{"formula": "Sr₆RhGa₂", "sg": "P-62m", "case": "(10-10) surface plane, d_slab = 15.3 Å", "xc": "PBEsol", "calculated band gap [eV]": 0.00}
{"formula": "SrAs2Sc2O7", "sg": "R32", "xc": "r2SCAN+D3(BJ)", "lowest optical phonon at the zone centre (negative if imaginary) [cm⁻¹]": 40.42, "mean electronic relative permittivity": 3.136, "long-wavelength refractive index (mean over directions)": 1.771, "birefringence (extraordinary less ordinary index)": -0.083}
{"formula": "Ba₂ZrTaO₆", "sg": "Fm-3m", "case": "(100) surface plane, terminated by half a layer of Ba₂O₂ over ZrTaO₄", "xc": "r2SCAN", "tensile surface stress averaged over directions [N/m]": 2.8}
{"formula": "Fe₂B(101) [I4/mcm]/BaTe₂(112) [I4/mcm]", "xc": "r2SCAN+rVV10", "shortest distance across [Å]": 2.50, "interface dipole [eV]": 0.68}
{"formula": "CuInSnS₄ thiospinel", "sg": "Imma", "experimental value": "CuInSnS4 (cubic, Fd-3m): density = 4.906 g/cm³ (calculated from X-ray cell)", "xc": "r2SCAN", "shear modulus [GPa]": 35.5, "Young's modulus [GPa]": 92.5, "Poisson ratio": 0.30, "density [g/cm³]": 4.85, "hydrostatic bulk modulus [GPa]": 78.5, "universal anisotropy index": 0.81}
{"formula": "silicon telluride", "sg": "Cm", "case": "temperature: 600, bands: hse06, carriers: electrons, doping: 19", "xc": "AMSET without the carriers' screening of phonons (r2SCAN's bands fitted to HSE06's, with spin-orbit coupling)", "Seebeck coefficient with 10¹⁹ electrons per cm³ at 600 K by AMSET [μV/K]": -537, "peak power factor with electrons at 600 K by AMSET [μW/(cm K²)]": 7.3, "peak power factor with electrons at 600 K by AMSET along the best axis [μW/(cm K²)]": 10.9, "ratio of the best axis's peak power factor with electrons at 600 K by AMSET to the worst axis's at that doping": 3.8, "peak figure of merit with electrons at 600 K for an assumed lattice": 0.37}
{"formula": "Ta₂Cr₂C₃", "sg": "R-3m", "case": "(0001) surface plane", "xc": "r2SCAN", "surface energy [J/m2]": 1.58}
{"formula": "CoFeCrO4", "sg": "Imma", "xc": "r2SCAN+U", "elastic constant (C11) [GPa]": 302, "elastic constant (C12) [GPa]": 128, "elastic constant (C13) [GPa]": 160, "elastic constant (C22) [GPa]": 331, "elastic constant (C23) [GPa]": 155, "elastic constant (C33) [GPa]": 281}